DFT results

Within r²SCAN, a neutral Hf vacancy defect (site 2 of 2) in Hf4ZnInN2 (P-6m2) (32-atom cell) is found to have an average nearest-neighbor outward relaxation at the defect site of 0.124 Å and a maximum host-atom displacement Δr_max of 0.125 Å. A neutral In vacancy defect (8-fold site) in La9Ru4In5 (I4/mmm) (36-atom cell) was studied in r²SCAN, where its average nearest-neighbor outward relaxation at the defect site equals -0.080 Å and its maximum host-atom displacement Δr_max equals 0.302 Å. A neutral Sc vacancy defect (site 3 of 4) in Sc5Al3N8 (P4mm) (32-atom cell) was studied in r²SCAN, where its average nearest-neighbor outward relaxation at the defect site equals 0.051 Å and its maximum host-atom displacement Δr_max equals 0.125 Å. A neutral Ta-on-Co antisite in TaRuCoZn (F-43m) (32-atom cell) was studied in r²SCAN, where its average nearest-neighbor outward relaxation at the defect site equals 0.078 Å and its maximum host-atom displacement Δr_max equals 0.081 Å. Within r²SCAN, a neutral Sn vacancy defect in Sc3Ir2CoSn3 (P-62m) (27-atom cell) is found to have an average nearest-neighbor outward relaxation at the defect site of 0.091 Å and a maximum host-atom displacement Δr_max of 0.124 Å. A neutral Sb-on-Hf antisite in HfSb2 (P4/nmm) (24-atom cell) was studied in r²SCAN, where its average nearest-neighbor outward relaxation at the defect site equals 0.081 Å and its maximum host-atom displacement Δr_max equals 0.277 Å. A neutral La-on-In antisite (next to 6 In, 6 La and 2 Sr) in SrLa5In6 (Immm) (24-atom cell) was studied in r²SCAN, where its average nearest-neighbor outward relaxation at the defect site equals -0.002 Å and its maximum host-atom displacement Δr_max equals 0.259 Å. Within GGA-PBEsol, a neutral B vacancy defect (site 2 of 2) in huntite-type ErAl3B4O12 (40-atom cell) is found to have an average nearest-neighbor outward relaxation at the defect site of 0.064 Å and a maximum host-atom displacement Δr_max of 0.162 Å. Within r²SCAN, a neutral Sc-on-Ga antisite in Sc2AgGa (Fm-3m) (32-atom cell) is found to have an average nearest-neighbor outward relaxation at the defect site of 0.107 Å and a maximum host-atom displacement Δr_max of 0.212 Å. Within r²SCAN, a neutral Se-on-As antisite in Ba4AsSe2 (P2_1/m) (28-atom cell) is found to have an average nearest-neighbor outward relaxation at the defect site of 0.035 Å and a maximum host-atom displacement Δr_max of 0.293 Å. Within r²SCAN, a neutral Se vacancy defect (site 1 of 2) in Pb8Se3Te5 (P-4m2) (32-atom cell) is found to have an average nearest-neighbor outward relaxation at the defect site of -0.014 Å and a maximum host-atom displacement Δr_max of 0.107 Å. A neutral N vacancy defect (site 5 of 5) in Ti5NbCN5 (P3m1) (48-atom cell) was studied in r²SCAN, where its average nearest-neighbor outward relaxation at the defect site equals 0.068 Å and its maximum host-atom displacement Δr_max equals 0.105 Å. Within r²SCAN, a neutral Hg vacancy defect in HgPbO3 (R-3) (40-atom cell) is found to have an average nearest-neighbor outward relaxation at the defect site of 0.129 Å and a maximum host-atom displacement Δr_max of 0.217 Å. A neutral As-on-P antisite (site 2 of 2) in Ga7P2As5 (Cm) (28-atom cell) was studied in r²SCAN, where its average nearest-neighbor outward relaxation at the defect site equals 0.060 Å and its maximum host-atom displacement Δr_max equals 0.064 Å. Within r²SCAN, a neutral Ag-on-Ga antisite in Pt2AgGa (P4/mmm) (32-atom cell) is found to have an average nearest-neighbor outward relaxation at the defect site of 0.043 Å and a maximum host-atom displacement Δr_max of 0.107 Å. A neutral Ge vacancy in CaZnGe (P63/mmc) (24-atom cell) was studied in r²SCAN, where its average nearest-neighbor outward relaxation at the defect site equals -0.055 Å and its maximum host-atom displacement Δr_max equals 0.055 Å. A neutral Zr vacancy defect in ZrNb2N3 (R32) (48-atom cell) was studied in r²SCAN, where its average nearest-neighbor outward relaxation at the defect site equals 0.045 Å and its maximum host-atom displacement Δr_max equals 0.079 Å. A neutral Fe vacancy defect (site 3 of 6) in MnFe14Ga (Cmmm) (32-atom cell) was studied in r²SCAN, where its average nearest-neighbor outward relaxation at the defect site equals -0.116 Å and its maximum host-atom displacement Δr_max equals 0.168 Å.